[BEEF-vdW] cubic CaMg2La (space group Fm-3m), titanium dopant on a calcium site, substitution level 1/8 (remark: doubtful: it includes the strain energy of another functional's geometry): substitution energy = 1.3 eV
[HSE06+D3(BJ)] YClBr2 (space group C2/m), Se substituting for Br, 1 in 16 (remark: doubtful: it includes the strain energy of another functional's geometry): substitution energy = 2.6 eV
[r2SCAN+rVV10] monoclinic Sn3O4 (space group P2_1/c), iron dopant on a tin site (3-fold site), substitution level 1/12: substitution energy = 1.5 eV
[r2SCAN] orthorhombic ordered In0.5Ga0.5As0.75Sb0.25 (space group Fmm2), germanium dopant on an antimony site, substitution level 1/4: substitution energy = 0.9 eV
[HSE06] orthorhombic Cu2CdGeSe2Te2 (space group Fmm2), bismuth dopant on a tellurium site, substitution level 1/8 (remark: doubtful: a missing or small moment may come from starting with too little spin, or none): substitution energy = 1.6 eV
[N12] MgZr6Sn (space group P-6m2), Ta substituting for Zr (site 1 of 2), 1 in 18 (remark: doubtful: it includes the strain energy of another functional's geometry): substitution energy = 0.7 eV
[MACE-MPA-0 (machine-learned potential)] Pb5Sn3S4Se4 (space group Pmm2), In substituting for Sn (site 3 of 3), 1 in 6: substitution energy = 0.0 eV
[r2SCAN+SOC] TaWS2Se2, bromine dopant on a selenium site (next to 1 Ta and 2 W) in a sheet, substitution level 1/12 (remark: doubtful: it includes the strain energy of another functional's geometry): substitution energy = -0.1 eV
[LAK] cubic Ta3Al2C (space group P4_132), boron dopant on a carbon site, substitution level 1/4: substitution energy = 0.4 eV
[r2SCAN] triclinic Sc3Te4 (space group P-1), iodine dopant on a tellurium site (4-fold site), substitution level 1/20: substitution energy = 0.3 eV
[r2SCAN+SOC] hexagonal Y5Ge3 (space group P6_3/mcm), zirconium dopant on an yttrium site (8-fold site), substitution level 1/20 (remark: doubtful: it includes the strain energy of another functional's geometry): substitution energy = 0.5 eV
[optPBE-vdW] Y4ZrSi3 (space group P-31m), V substituting for Zr, 1 in 4: substitution energy = 1.0 eV
[HSE06] cubic Cu3AsS4 (space group P-43m), antimony dopant on an arsenic site, substitution level 1/4 (remark: doubtful: it includes the strain energy of another functional's geometry): substitution energy = -0.3 eV
[r2SCAN] In7As2Sb5 (space group C2/m), Si substituting for As, 1 in 6 (remark: doubtful): substitution energy = 1.3 eV
[HSE06] rhombohedral ordered In0.75Al0.25Sb (space group R3m), phosphorus dopant on an antimony site (site 4 of 4), substitution level 1/16 (remark: doubtful: it includes the strain energy of another functional's geometry): substitution energy = 0.0 eV
[r2SCAN+rVV10] orthorhombic TaWV2S8 (space group Pmm2), iron dopant on a vanadium site (site 1 of 2), substitution level 1/4 (remark: doubtful): substitution energy = 2.0 eV
[PBEsol] monoclinic KIBr6 (space group C2/m), barium dopant on a potassium site, substitution level 1/4: substitution energy = -2.5 eV
[r2SCAN+D3(BJ)-ATM] In8Te3Se4S (space group P3m1), Br substituting for Se (site 3 of 4), 1 in 12 (remark: doubtful: it includes the strain energy of another functional's geometry): substitution energy = 0.8 eV
[r2SCAN] hexagonal AuCoS2 (space group P6_3/mmc), rhodium dopant on a cobalt site, substitution level 1/8: substitution energy = -0.1 eV
[PET-OMat-S+D3(BJ) (machine-learned potential)] cubic In3BN4 (space group P-43m), beryllium dopant on a boron site, substitution level 1/8: substitution energy = 0.2 eV
[r2SCAN] monoclinic Sn2Ge5Se2Te5 (space group Cm), antimony dopant on a selenium site (next to 6 Ge), substitution level 1/6 (remark: doubtful): substitution energy = 1.0 eV
[HSE06] rhombohedral Cd2ZnS2Se (space group R3), tellurium dopant on a selenium site (next to 4 Cd), substitution level 1/4: substitution energy = 0.8 eV
[r2SCAN] monoclinic ordered In0.125Ga0.875P0.75Sb0.25 (space group Pm), tin dopant on an antimony site (next to 3 Ga and 1 In), substitution level 1/4 (remark: doubtful): substitution energy = 0.9 eV
[TM] η-carbide-type Ti4Cu2O, indium dopant on a copper site, substitution level 1/8 (remark: doubtful: it includes the strain energy of another functional's geometry): substitution energy = 0.6 eV
[HSE06] MgCd3Zn4O8 (space group Pm), Ga substituting for Cd (site 3 of 3), 1 in 6: substitution energy = -1.6 eV
[r2SCAN+rVV10] monoclinic ordered In0.2Ga0.2Al0.6N (space group Cm), zinc dopant on an aluminum site (site 2 of 3), substitution level 1/9: substitution energy = 4.5 eV
[r2SCAN+rVV10] tetragonal Cr3MnGa2 (space group P4mm), tin dopant on a gallium site (next to 6 Cr, 4 Ga and 4 Mn), substitution level 1/8: substitution energy = 1.3 eV
[r2SCAN] Ti4Ru5Ga (space group P4/mmm), Al substituting for Ga, 1 in 4: substitution energy = -0.7 eV
[optB88-vdW] triclinic Pd5Se2 (space group P-1), sulfur dopant on a selenium site, substitution level 1/8 (remark: doubtful: it includes the strain energy of another functional's geometry): substitution energy = -0.3 eV
[PET-OMat-S (machine-learned potential)] BaPd5 (space group P6/mmm), Au substituting for Pd (8-fold site), 1 in 30: substitution energy = -0.4 eV
[PET-OMat-S (machine-learned potential)] hexagonal ordered Hf0.5Ti0.5Pd2Al (space group P-6m2), germanium dopant on an aluminum site, substitution level 1/8: substitution energy = 0.5 eV
[PET-MAD-S 1.6 (machine-learned potential)] hexagonal Hf4SnC2Se (space group P-6m2), chlorine dopant on a selenium site, substitution level 1/4: substitution energy = 0.6 eV